First-principles data

r²SCAN run on Pt2CuAl (P4/mmm) finished: magnetic moment = 0.00 μB/formula unit
r²SCAN run on NiPrSi (I41md) (remark: 4f moments left out) finished: total spin moment = 0.00 μB per formula unit
r2SCAN+rVV10 run on NpPdBaTe3 (P21/m) finished: total spin moment = 3.88 μB per formula unit
r²SCAN run on LiAcTi2O6 (R3) finished: net magnetic moment = 0.00 μB/formula unit
r²SCAN run on In3Au3Ca (Pmmn) finished: magnetic moment = 0.00 μB per formula unit
optB88-vdW run on InScTi2Ag2 (I4mm) (remark: another spin order may be lower) finished: total magnetic moment per formula unit = 1.55 μB
MS2 run on CdCl2-type CoCl2 (R-3m) (remark: other calculations of this phase find no net moment) finished: total magnetic moment per formula unit = 3.0 μB
r²SCAN run on Si5As6O25 (R3) finished: net magnetic moment = 0.00 μB/formula unit